First-principles data

| Compound | Space group | Case | Theory | Remark | Result |
|---|---|---|---|---|---|
| type-I clathrate Si | Pm-3n | calculated at 600 K | r2SCAN | - | 50% thermal conductivity accumulation frequency at 100 nm grain size 95 1/cm; 90% thermal conductivity accumulation frequency at 100 nm grain size 238 1/cm |
| Ti6CO2 | P-31m | (0001) slab | PBEsol | - | work function 4.08 eV |
| Ag2InAlO4 | P-3m1 | - | r2SCAN | - | highest polar longitudinal optical phonon frequency 740 1/cm |
| LaV3SiBi | P-6m2 | - | r2SCAN | - | total magnetic moment per atom 0.20 μ_B/atom |
| LaScRuSi2 | I-4m2 | - | r2SCAN | - | avg. Im ε_inter for λ from 800 to 2500 nm 22 |
| NaNpO2(OH)2 | P212121 | - | r2SCAN | - | total magnetic moment per atom 0.25 μ_B/atom |
| ZrTi3Sb2As2 | P3m1 | - | r2SCAN | - | n(Sb 5p) per atom summed over filled states 3.7; occupied Sb 5p band center relative to the Fermi level -3.05 eV; n(As 4s) per atom summed over filled states 1.5; occupied As 4s band center relative to the Fermi level -11.93 eV; n(As 4p) per atom summed over filled states 3.8; occupied As 4p band center relative to the Fermi level -3.96 eV |
| C32H32N2O4S4 | P-1 | - | r²SCAN+rVV10 | - | conduction-band effective mass 3.30 m0 |
| C22H24O16Sm2 | P-1 | - | r²SCAN+rVV10 shifted to the HSE06 gap | - | long-wavelength refractive index 1.71; optical dielectric constant 2.92; index of refraction n for 589 nm light 1.74; birefringence in the long-wavelength limit 0.220; Δn at 589 nm 0.253; Abbe value 27 |
| VCr2Ni9 | P4/mmm | - | r2SCAN | - | total magnetic moment per atom 0.45 μ_B/atom |
| Sr3Zn4Ga4 | Immm | - | r2SCAN | - | average energy of a set of vacancies 1.36 eV |
| γ-NaFeO2 | - | - | r²SCAN+U | - | Vzz(O) 3.90 ×10²¹ V/m²; asymmetry parameter η of the O EFG tensor 0.37; unsigned quadrupole coupling constant (QCC) of O 2.42 MHz; highest O NQR frequency 0.706 MHz |
| EuSi6 | Cmcm | (100) slab, terminated by EuSi6 over EuSi6 | r2SCAN | - | μ_loc (topmost Eu atoms) 6.85 μ_B |
| ZrAsO4 | Cm | n-type carriers | HSE06 + SOC | - | thermopower S with 1e+18 carriers/cm³ at 900 K -749 μV/K; thermopower S with 1e+19 carriers/cm³ at 900 K -551 μV/K; thermopower S with 1e+20 carriers/cm³ at 900 K -353 μV/K; thermopower S with 1e+21 carriers/cm³ at 900 K -161 μV/K |
| U2Ir2Sn | P4/mbm | (100) surface, ending in half a plane of Sn over Ir | r2SCAN | - | μ_loc (topmost U atoms) 1.94 μ_B |
| CrOF | Cmcm | - | HSE06 | - | calculated monolayer energy gap 4.11 eV |
| TlTiSbO6 | P312 | - | r2SCAN | - | conduction-band effective mass 0.32 m0 |
| ReB | P-6m2 | - | PBEsol | - | V/N 10.5 Å³ per atom |
| BaIrRhO6 | P312 | P = 8 GPa | PBEsol | doubtful: the average over energy may be far from the value at the Fermi level itself, and can even change the other way | density of states N(E) averaged over approximately EF ± 0.2 eV 0.600 states/eV per atom |
| Sc4PtCu2Al | R-3m | - | r2SCAN | - | N(EF) 0.71 per eV per atom |
| RbTaF3 | Pm-3m | - | LDA | - | lowest zone-center optical phonon frequency (negative if imaginary) 80.74 1/cm |
| BiF5 | I4/m | native fluorine interstitial, chemical potentials set by the host's decomposition products | r²SCAN+rVV10 with HSE06 band edges | - | formation energy E_f of the defect with charge +1 for a Fermi level at the top of the valence band -0.25 eV; formation energy E_f of the defect with charge 0 for a Fermi level at the top of the valence band 1.32 eV; formation energy E_f of the defect with charge -1 for a Fermi level at the top of the valence band 3.68 eV |
| Tl2PO3 | Pbca | - | r2SCAN | - | conduction-band effective mass 0.95 m0 |
| Ba5Sb2O2 | P4/mmm | n-type carriers | r²SCAN + SOC | The undoped crystal's own electrons and holes change the coefficient by 10 μV/K or more up to 10¹⁸ per cm³ at 600 K and up to 10¹⁹ at 900 K, and the second set's often at heavier doping and lower temperature too. Those values hang on the gap, and on giving electrons and holes the same relaxation time. r2SCAN usually makes a gap too narrow. HSE06 gives these bands a gap of 0.68 eV | thermopower S with 1e+18 carriers/cm³ at 600 K -409 μV/K; thermopower S with 1e+19 carriers/cm³ at 600 K -251 μV/K; thermopower S with 1e+20 carriers/cm³ at 600 K -100 μV/K |
| Hf2Zr3TaN6 | C2/m | - | r2SCAN | - | real relative permittivity (n² − k²) at 633 nm -18; ε2 at 633 nm 3.5 |
| PdCuAu14 | P4/mmm | - | r2SCAN | - | real relative permittivity (n² − k²) at 633 nm -8.8; ε2 at 633 nm 6.8 |
| Rh2Zn6Ga | C2/m | - | r2SCAN | - | elastic stiffness C46 2.4 GPa |
| BaPd2SnBi | P21/m | (001) surface, ending in half a plane of Bi over Pd | r²SCAN+rVV10 | - | mean tensile surface stress (τ11 + τ22)/2 1.3 N/m |
| YPdPt4 | F-43m | - | r2SCAN | - | incompressibility 195 GPa |
| GdNiSb2 | P4/nmm | - | r2SCAN | - | log-log slope of magnetic moment versus volume 0.04; bulk modulus B 76.6 GPa |
| IrOs2O6 | Pbcn | - | r2SCAN | - | formation energy -0.94 eV/atom |
| Rh2ZnPdBi8 | Fmmm | - | r2SCAN | - | cell parameter a 9.529 Å; cell parameter along the b axis 9.598 Å; c 13.67 Å; density 10.88 g/cm³; mean NN distance 2.910 Å |